Calculated properties

PET-OMAD-S (machine-learned potential) gives BaMg2 in P63/mmc a conventional cell volume of 389.2 Å³, a number of formula units Z of 4 and a volume per atom of 32.44 Å³. PBEsol gives B₂Al₂NAs₂P in #1 a conventional cell volume (Z = 1) of 112.8 Å³. rev-vdW-DF2 predicts that HfTi₄Te₁₀ in #164 has a conventional cell volume of 408.5 Å³, a number of formula units Z of 1 and a volume per atom of 27.23 Å³. PET-OMat-S (machine-learned potential) predicts that MoNi₃Si₅ in #156 has a conventional cell volume of 123.2 Å³, a number of atoms in the cell of 9 and a volume per atom of 13.69 Å³. r2SCAN predicts that Ta₅Nb₂Co₆ in #166 has a conventional cell volume (hexagonal axes) of 555.8 Å³ and a number of atoms in the cell of 39. r2SCAN gives LaMgCu₂Ge₂ in #164 a conventional cell volume of 110.8 Å³ and a number of formula units Z of 1. r2SCAN gives AlRhO₃ in #148 a conventional cell volume (hexagonal axes, Z = 6) of 288.6 Å³. r2SCAN predicts that InAsS3Se in P1 has a conventional cell volume of 163.7 Å³ and a number of formula units Z of 1. r2SCAN+rVV10 predicts that Hg₇In₃₂IrSe₂₄ in #1 has a conventional cell volume (Z = 1) of 1809 Å³. r2SCAN+U gives NiWSiO₆ in #2 a conventional cell volume (36 atoms) of 414.4 Å³. r2SCAN+rVV10 gives SnZnSSe in P3m1 a conventional cell volume (8 atoms) of 204.6 Å³. r2SCAN+D4 predicts that La₄In₅O₁₃ in #55 has a conventional cell volume (Z = 2) of 620.5 Å³ and a volume per atom of 14.10 Å³. LDA gives Sr₃BiO₆ in #148 a conventional cell volume (hexagonal axes, 30 atoms) of 482.3 Å³ and a volume per atom of 16.08 Å³. PBEsol predicts that Al2InB3N6 in P31m has a conventional cell volume of 106.6 Å³ and a number of formula units Z of 1. PBE+D3(BJ) gives MgO in Fm-3m a conventional cell volume of 74.16 Å³ and a number of formula units Z of 4. MACE-MPA-0 (machine-learned potential) gives InGaAlSb₃ in #44 a conventional cell volume (12 atoms) of 381.4 Å³ and a volume per atom of 31.78 Å³. PET-OMat-S (machine-learned potential) gives La₂NiTe in #166 a conventional cell volume (hexagonal axes, 12 atoms) of 357.9 Å³. TPSS gives SnGeSi₂O₈ in #44 a conventional cell volume of 226.2 Å³ and a number of formula units Z of 2. LDA gives PtS in #131 a conventional cell volume (Z = 2) of 71.49 Å³ and a volume per atom of 17.87 Å³. r2SCAN+U+rVV10 predicts that FeTa2F12 in P-1 has a conventional cell volume (15 atoms) of 200.1 Å³. r2SCAN+rVV10 predicts that C₂₂H₃₆N₄O₈ in #2 has a conventional cell volume (70 atoms) of 576.1 Å³. r2SCAN+U gives Zn₂FeSbO₆ in #11 a conventional cell volume (20 atoms) of 208.2 Å³. r2SCAN gives BeHg₆Se₅Te₂ in #160 a conventional cell volume (hexagonal axes, 42 atoms) of 1231 Å³. r2SCAN gives Ca₆RhGa₂ in #189 a conventional cell volume of 252.8 Å³ and a number of atoms in the cell of 9. LDA gives CaYAsS in #160 a conventional cell volume (hexagonal axes, Z = 3) of 272.4 Å³ and a volume per atom of 22.70 Å³. r2SCAN predicts that RhCu₅Au₄ in #123 has a conventional cell volume of 141.7 Å³ and a number of formula units Z of 1. CHGNet 0.3.0 (machine-learned potential) predicts that double perovskite Ba₂MgUO₆ has a conventional cell volume of 608.0 Å³ and a number of formula units Z of 4. GAM predicts that Al₄N₃Sb in #6 (remark: doubtful: it relaxed to a cell whose proportions differ from the given one's by over 8%) has a conventional cell volume of 125.5 Å³ and a number of formula units Z of 1. r2SCAN gives Na2Re3S6 in C2/c a conventional cell volume (88 atoms) of 1777 Å³. MACE-MPA-0 (machine-learned potential) predicts that hcp Ag in #194 has a conventional cell volume (2 atoms) of 36.05 Å³. r2SCAN gives Sr₂AlO₃Cl in #129 a conventional cell volume of 212.4 Å³, a number of atoms in the cell of 14 and a volume per atom of 15.17 Å³. MACE-MPA-0 (machine-learned potential) predicts that Mg₅Au in #155 has a conventional cell volume (hexagonal axes, Z = 3) of 367.2 Å³.